DFT results

compound	space group	method	bulk modulus B [GPa]
CaSeO4	Cmce	r²SCAN	68
W2AgCuAl8	P312	MACE-MPA-0 (machine-learned potential)	133
ordered Mg<sub>0.75</sub>Zn<sub>0.25</sub>O	Cm	r²SCAN	130
Ga<sub>3</sub>Pd<sub>5</sub>	Cmmm	r²SCAN	165
La2MgZn3Ge4	P-4m2	r²SCAN	71
Ba2PdGeSi2	Fmmm	r²SCAN+rVV10	62
C<sub>2</sub>Li<sub>4</sub>LuO<sub>4</sub>Sc<sub>3</sub>	R-3m	r²SCAN	132
Al<sub>5</sub>Co<sub>4</sub>Fe	P4/mmm	r²SCAN	165
Ag<sub>4</sub>BaSe<sub>3</sub>	Cmcm	r²SCAN	48
B<sub>2</sub>Mo<sub>2</sub>Os	Pnnm	r²SCAN	339
BCaClN<sub>2</sub>Sr	P2<sub>1</sub>/m	r²SCAN	55
CsLaS<sub>2</sub>	R-3m	r²SCAN	39
InPtScZn	F-43m	r²SCAN	121
FeNiSi<sub>4</sub>	P4/mmm	r²SCAN	169
Al<sub>4</sub>CoIrNi<sub>2</sub>	Pmmm	PBEsol	195
MnZnGa	P63/mmc	r²SCAN	86
AsC<sub>2</sub>GaHf<sub>4</sub>	P-6m2	r²SCAN	161
Fe<sub>5</sub>Ge	P-3m1	PET-OMat-S (machine-learned potential)	139
BiO<sub>6</sub>Sr<sub>3</sub>	R-3	r²SCAN	84
MgRh2In2	Imma	r²SCAN	101
Ca3(AsO4)2	R-3m	r²SCAN	107
Cu<sub>2</sub>IrMg<sub>3</sub>	P-3m1	r²SCAN	99
La<sub>14</sub>SrY	P4/mmm	r²SCAN	22
B2 WMo	Pm-3m	r²SCAN	298
BePt	P2<sub>1</sub>3	r²SCAN	207
C<sub>11</sub>H<sub>8</sub>Cl<sub>2</sub>N<sub>2</sub>OZn	C2/c	r²SCAN+rVV10	15
F<sub>3</sub>Sn	Fm-3m	r²SCAN	55
Fe<sub>3</sub>Ni<sub>13</sub>	P4/mmm	r²SCAN	212
ZnMoO4	C2/c	r²SCAN+rVV10	66
ordered Mg<sub>0.2</sub>Cd<sub>0.8</sub>O	R-3m	r²SCAN	150
Cu<sub>15</sub>Sr<sub>2</sub>Zn<sub>2</sub>	R-3m	r²SCAN	101
Pd<sub>6</sub>PtTi	P4/mmm	r²SCAN	201